DFT results

Formula, Space group, Case, Method, Remark, Result
NaMnGeF5, C2/c, -, r²SCAN+U shifted to the HSE06 gap, -, long-wavelength index of refraction 1.55; electronic dielectric constant 2.39; 589 nm refractive index 1.57; Δn(λ → ∞) 0.037; optical birefringence at 589 nm 0.045; constringence 31
Nd4O7Pd, "P-1, triclinic", -, DFT (r2SCAN), -, average volume per atom 15.0 Å³ per atom
ZnBe3Si4N8, P1, no spin, DFT (r2SCAN), -, computed energy band gap 5.49 eV
YMgHg2, Fm-3m, -, DFT (r2SCAN), -, g(EF) 0.29 per eV per atom
La3Mg3IrPd2, P-62m, -, DFT (r2SCAN), -, "resistivity × MFP, worst axis 25.9 ×10⁻¹⁶ Ω m²"
Br3Cs3I6Sb2, "P-3m1, trigonal", -, r²SCAN+rVV10, -, VBM-referenced center of mass of the occupied I 5p partial DOS -1.81 eV; bromine 4p occupation number per atom 5.5; VBM-referenced center of mass of the occupied Br 4p partial DOS -2.30 eV
F6Ge2Mn, "P21/c, monoclinic", -, hybrid DFT (HSE06), -, electronic dielectric constant 2.46; optical index n 1.57; optical anisotropy Δn 0.104; below-bandgap Fresnel reflectance 0.049; electronic polarizability volume 11.6 Å³ per formula unit
AgAsGa2Se2, "I-4m2, tetragonal", "point defect V_As, under the most favorable growth conditions for the defect", r²SCAN+rVV10 with HSE06 band edges, further charges may be stable, charge-state +1 formation energy (EF at the VB maximum) 2.58 eV; charge-state -1 formation energy (EF at the VB maximum) 3.68 eV; charge-state -2 formation energy (EF at the VB maximum) 4.93 eV; charge-state -3 formation energy (EF at the VB maximum) 6.05 eV
Ag2CaSiTe4, "I-42m, tetragonal", holes in the valence band, HSE06 + SOC, -, absolute Seebeck coefficient S(T = 600 K) at doping level N = 1e+18 cm⁻³ 602 uV/K; absolute Seebeck coefficient S(T = 600 K) at doping level N = 1e+19 cm⁻³ 406 uV/K; absolute Seebeck coefficient S(T = 600 K) at doping level N = 1e+20 cm⁻³ 226 uV/K; absolute Seebeck coefficient S(T = 600 K) at doping level N = 1e+21 cm⁻³ 90 uV/K
HgO6V2, "Pbca, orthorhombic", -, DFT (r2SCAN), -, second-order elastic constant C44 52.0 GPa; second-order elastic constant C55 55.2 GPa; second-order elastic constant C66 55.3 GPa
In2S3, "P21/m, monoclinic", -, DFT (r2SCAN), -, B/G 2.83; longitudinal sound velocity vL 3.15 km s⁻¹; shear wave velocity 1.55 km s⁻¹; average sound velocity 1.74 km s⁻¹; Debye temperature 176 K; amorphous limit of the lattice thermal conductivity 0.40 W/m·K
Fr2O3Sn, "Cmcm, orthorhombic", -, DFT (r2SCAN), -, average Bader charge of Fr 0.85 e; average Bader charge of Sn 2.36 e; average Bader charge of O -1.35 e
BaGeMg, "P4/nmm, tetragonal", -, "Meep, on r²SCAN", -, wire-grid polarizer extinction ratio at 193 nm 6.8 dB; wire-grid polarizer transmittance at 193 nm 25 %
Mo2SeTe3, Pm, +3% uniaxial strain along [100], r²SCAN+D3(BJ), -, frequency of the lowest Γ-point optical mode (negative values denote imaginary frequencies) 96.67 cm⁻¹
Zr2TiAu, P42/mmc, -, DFT (r2SCAN), -, average volume per atom 19.5 Å³ per atom
Cu2NY6, "P21/c, monoclinic", -, DFT (r2SCAN), -, electric field gradient Vzz at Cu 2.47 ×10²¹ V/m²; quadrupole asymmetry parameter for copper 0.43; magnitude of e²qQ/h at the Cu site 13.1 MHz; max. NQR freq. (Cu) 6.76 MHz; electric field gradient Vzz at N 0.37 ×10²¹ V/m²; quadrupole asymmetry parameter for nitrogen 0.53
B6ClK3O10, "R3m, rhombohedral", -, DFT (r2SCAN), -, minimum boron–oxygen bond distance d_min 1.36 Å; minimum potassium–oxygen bond distance d_min 2.77 Å; minimum potassium–chlorine bond distance d_min 3.26 Å
C8H8HoNO9, "P-1, triclinic", -, r²SCAN+rVV10, -, second-order elastic constant C45 -5.4 GPa; second-order elastic constant C46 0.2 GPa; second-order elastic constant C56 -1.8 GPa
BaCMn, "P4/nmm, tetragonal", -, r²SCAN + SOC, -, magnetocrystalline anisotropy constant 2.18 MJ/m³; magnetocrystalline anisotropy energy 0.83 meV per magnetic atom
rhombohedral YOF, R-3m, -, DFT (r2SCAN), -, shear modulus μ 70 GPa; Young's modulus 180 GPa
HfNi2Sb, "P63/mmc, hexagonal", dilute Al impurity, DFT (r2SCAN), it replaces Sb, E_sol at the solubility limit 0.46 eV; ΔV on adding the solute -5.1 Å³ per solute atom
Cu3Rh2, "R-3m, rhombohedral", -, hybrid DFT (HSE06), -, mean density of states in a window of roughly ±0.2 eV centred on EF 0.590 states/eV per atom; G_VRH 81.98 GPa; Hill Young's modulus EH 213.4 GPa; elastic constant C11 339.6 GPa; elastic constant C12 116.6 GPa; elastic constant C13 105.2 GPa
ordered Mg0.8Cd0.2S, "I-4m2, tetragonal", "point defect Li_Mg, 4e (0, 0, 0.4)", r²SCAN with HSE06 band edges, -, "E_ZPL (electron capture, initial charge 0) 2.69 eV; lattice reorganization energy λ (e⁻ capture, initial q = 0) 0.87 eV; average phonon energy for electron capture in charge state 0 32 meV; lower limit on the Huang–Rhys factor for electron capture by a center of charge 0 27.0; classical electron capture barrier for charge state 0 0.96 eV; PL peak position for radiative electron capture by the 0 charge state 1.82 eV"
Ga2NiS4, "C2, monoclinic", -, DFT (r2SCAN), -, mean on-site force constant Φii of Ni 134 N/m; mean on-site force constant Φii of Ga 179 N/m; mean on-site force constant Φii of S 151 N/m
GaNi5Ti4, "P4/mmm, tetragonal", -, MS1, -, average volume per atom 13.0 Å³ per atom
Ge3SbScZr, "Cmcm, orthorhombic", -, "a learned potential, on a structure that the potential relaxed and DFT didn't", -, "volume after relaxation with a machine-learning interatomic potential instead of DFT 19.38 Å³ per atom; MLFF formation energy E_form of the MLFF-optimised structure without DFT re-optimisation -0.622 eV atom⁻¹; ΔE_MLIP vs. competing phases (MLIP-relaxed, not DFT-relaxed) 53 meV/atom"
cubic ScAl3(110) deposited on pyrochlore Ca2Nb2O7(110), -, -, r²SCAN+rVV10, -, closest atomic contact across the interface 1.75 Å; dipole-induced potential shift at the interface 0.17 eV
NbNi6V, "Pmm2, orthorhombic", -, DFT (r2SCAN), -, optical reflectivity R at 450 nm 66 %; optical reflectivity R at 550 nm 62 %; optical reflectivity R at 633 nm 62 %; optical reflectivity R at 650 nm 61 %
pyrochlore O7V2Y2, -, "point defect Vac_Y (q = 0), Y-rich regime", r²SCAN+U, -, ΔM_tot -3 μ_B
Ca2Ga2GeO7, "P21, monoclinic", -, DFT (r2SCAN), -, band gap pressure coefficient 32.8 meV/GPa; computed band-gap deformation potential dE_g/d ln V -3.08 eV; computed dE_g^dir/d ln V -2.40 eV; modulus of hydrostatic compression 93.9 GPa
Pb(100)/PtS2 monolayer junction, -, -, r²SCAN+rVV10, -, unrelaxed separation energy per unit area 0.474 J m⁻²; interfacial spacing 2.883 Å; work function Φ of the contact 3.949 eV; vacuum level change (sheet-covered minus bare surface) 1.036 eV
BaMgAlSi2, I-4m2, -, DFT (r2SCAN), -, average volume per atom 22.6 Å³ per atom